Simulation summary

We ran r²SCAN on Sm2As4O9 (P-1) (remark: 4f levels left out) and found that its energy above the hull (EAH) is 2 meV/atom and its D_calc is 5.34 g/cm³.
We ran r²SCAN on Rb3HoEr2O6 (C2/m) (remark: 4f levels left out) and found that its energy above the hull (EAH) is 0.0 meV/atom and its D_calc is 7.07 g/cm³.
We ran r²SCAN+rVV10 on C12H10BiI3N2 (P-1) and found that its energy above the hull (EAH) is 204 meV/atom, its energy of cohesion is 4.78 eV per atom, its D_calc is 3.08 g/cm³ and its formation energy with SOC is -0.045 eV per atom.
We ran r²SCAN on HoSeF (Pnma) (remark: 4f levels left out) and found that its energy above the hull (EAH) is 0.0 meV/atom and its D_calc is 6.93 g/cm³.
We ran r²SCAN+rVV10 on Ba3GeO (Imma) and found that its energy above the hull (EAH) is 0.0 meV/atom, its energy of cohesion is 4.28 eV per atom and its D_calc is 5.46 g/cm³.
We ran r²SCAN+rVV10 on Cd3MnSe4 (P-43m) and found that its energy above the hull (EAH) is 12 meV/atom, its energy of cohesion is 3.05 eV per atom and its D_calc is 5.35 g/cm³.
We ran r²SCAN on Ag(OH)F (P2_12_12_1) and found that its energy above the hull (EAH) is 6 meV/atom, its energy of cohesion is 3.20 eV per atom and its D_calc is 5.48 g/cm³.
When tin sesquiselenide (Sn2Se3) (Pnma) is calculated with r²SCAN+rVV10, the energy above the hull (EAH) is 32 meV/atom, the energy of cohesion is 3.43 eV per atom, the D_calc is 5.64 g/cm³ and the formation energy with SOC is -0.419 eV per atom.